With r2SCAN+U, we obtain for Na2CaCoF6 (space group P21/c) a magnitude of the Ca quadrupole coupling constant of 1.23 MHz, a highest Ca NQR frequency of 0.263 MHz, a principal component of the electric field gradient at the cobalt site of 9.51 ×10²¹ V/m², a η_Q(Co) of 0.20, a magnitude of the Co quadrupole coupling constant of 96.6 MHz and a highest Co NQR frequency of 20.6 MHz. With DFT (r2SCAN), we obtain for Hf5Al3N (space group P6_3/mcm, hexagonal) a magnitude of the N quadrupole coupling constant of 0.702 MHz and a highest N NQR frequency of 0.527 MHz. Calculations on LiCrO2 (space group Fd-3m, cubic) with r2SCAN+U yield a magnitude of the Cr quadrupole coupling constant of 1.84 MHz, a highest Cr NQR frequency of 0.975 MHz, a principal component of the electric field gradient at the oxygen site of -1.63 ×10²¹ V/m², a η_Q(O) of 0.04, a magnitude of the O quadrupole coupling constant of 1.01 MHz and a highest O NQR frequency of 0.302 MHz. Calculations on TiNiPdAu (space group I-4m2) with DFT (r2SCAN) yield a magnitude of the Ni quadrupole coupling constant of 2.10 MHz, a highest Ni NQR frequency of 1.05 MHz and a η_Q(Pd) of 0.00. With r2SCAN+rVV10, we obtain for ZrNBr (space group Pmmn) a magnitude of the N quadrupole coupling constant of 0.279 MHz, a highest N NQR frequency of 0.240 MHz, a principal component of the electric field gradient at the bromine site of -9.27 ×10²¹ V/m², a η_Q(Br) of 0.29, a magnitude of the Br quadrupole coupling constant of 69.2 MHz and a highest Br NQR frequency of 35.1 MHz. With DFT (r2SCAN), we obtain for MgCoAl4 (space group Pmma, orthorhombic) a magnitude of the Co quadrupole coupling constant of 19.8 MHz and a highest Co NQR frequency of 3.86 MHz. With DFT (r2SCAN), we obtain for TiTaAuC (space group R3m, rhombohedral) a magnitude of the Ta quadrupole coupling constant of 955 MHz, a highest Ta NQR frequency of 205 MHz and a η_Q(C) of 0.00. Calculations on Ca2MgPuO6 (space group P2_1/c, monoclinic) with r2SCAN+U yield a magnitude of the Mg quadrupole coupling constant of 1.52 MHz and a highest Mg NQR frequency of 0.446 MHz. Calculations on CaPd4B (space group Pnma) with DFT (r2SCAN) yield a magnitude of the B quadrupole coupling constant of 0.638 MHz and a highest B NQR frequency of 0.341 MHz. Calculations on Ba4SrLa3Te8 (space group R-3m, rhombohedral) with r2SCAN+rVV10 yield a magnitude of the La quadrupole coupling constant of 3.36 MHz and a highest La NQR frequency of 0.718 MHz. With DFT (r2SCAN), we obtain for Ni2GaGe (space group P2_1, monoclinic) a magnitude of the Ge quadrupole coupling constant of 34.2 MHz and a highest Ge NQR frequency of 5.69 MHz. With DFT (r2SCAN), we obtain for Ti6N (space group P-31m, trigonal) a magnitude of the N quadrupole coupling constant of 0.176 MHz and a highest N NQR frequency of 0.132 MHz. Calculations on Hf4PdGa (space group P4/mcc, tetragonal) with DFT (r2SCAN) yield a magnitude of the Pd quadrupole coupling constant of 91.9 MHz, a highest Pd NQR frequency of 27.6 MHz, a principal component of the electric field gradient at the gallium site of 7.30 ×10²¹ V/m², a η_Q(Ga) of 0.00, a magnitude of the Ga quadrupole coupling constant of 30.2 MHz and a highest Ga NQR frequency of 15.1 MHz. With r2SCAN+rVV10, we obtain for BaThBr6 (space group Pmma, orthorhombic) a magnitude of the Th quadrupole coupling constant of 828 MHz and a highest Th NQR frequency of 242 MHz. Calculations on K2Zn2MnTe4 (space group C2/m, monoclinic) with r2SCAN+rVV10 yield a magnitude of the Zn quadrupole coupling constant of 8.01 MHz, a highest Zn NQR frequency of 2.36 MHz, a principal component of the electric field gradient at the manganese site of 6.95 ×10²¹ V/m², a η_Q(Mn) of 0.05, a magnitude of the Mn quadrupole coupling constant of 55.4 MHz and a highest Mn NQR frequency of 16.6 MHz. Calculations on LaMgPd2P2 (space group P-3m1, trigonal) with DFT (r2SCAN) yield a magnitude of the Mg quadrupole coupling constant of 1.21 MHz, a highest Mg NQR frequency of 0.364 MHz, a principal component of the electric field gradient at the phosphorus site of -1.45 ×10²¹ V/m² and a η_Q(P) of 0.00.